Calculated properties

Fm-3m Ni(110) on P63mc AlN(11-20), fit 3 | r2SCAN+rVV10 | shortest interatomic distance across the interface: 1.96 Å | interface dipole potential step ΔV: 0.0398 eV
Ta4FeP (P4/mcc, #124), Zn substituting for Fe, 1 out of 4 | HSE06 | ΔE_sub: -0.53 eV
Y3Sc2Cu3 (Immm, #71) | r2SCAN | ρλ figure of merit along the worst transport axis: 22.8 ×10⁻¹⁶ Ω m²
Sb2S6O21 (P-1, #2) | r2SCAN+rVV10 | minimum sulfur–oxygen bond distance d_min: 1.41 Å | minimum antimony–oxygen bond distance d_min: 2.05 Å
MgCdHg2Se4 (R3m, #160), R3m atomic arrangement with 30% mixed pairs | HSE06 | heat of formation: -0.69 eV atom⁻¹
Ba4AuSe3 (Pmmm, #47) | r2SCAN+rVV10 | Js: 0.016 T | DOS spin polarization at EF: 15 %
FeVSe4 (Cm) | r2SCAN+rVV10 | exfoliation energy: 21.9 meV/Å^2 | E_exf per atom: 71 meV per atom | Fermi-level DOS of the isolated layer: 0.18 per eV per atom | single-layer band overlap: 0.56 eV | vacuum level shift ΔE_vac across the layer: 0.02 eV
Cs2KLi3Se3O12 (Imm2, #44) | HSE06 | heat of formation: -1.46 eV atom⁻¹